Computed values

crystal  space group  method  result
Sc(NO3)3·5H2O  P-1  r²SCAN+rVV10  energy above hull 0.0 meV/atom; cohesive energy 3.99 eV/atom; density 2.00 g/cm³
CsVOBrCl3  P1  GGA-PBEsol  lowest optical phonon at the zone centre (negative if imaginary) 39.81 cm⁻¹